DFT results

| compound | symmetry | theory | excess of the RPA's formation energy over the functional's [eV per atom] |
|---|---|---|---|
| quadruple perovskite Ru4Cu3SrO12 | - | derived from VASP (r2SCAN) and from the RPA on formation and cohesion (on r2SCAN's orbitals) | 0.12 |
| CuTi3O | Cmcm | derived from VASP (r2SCAN) and from the RPA on formation and cohesion (on r2SCAN's orbitals) | 0.063 |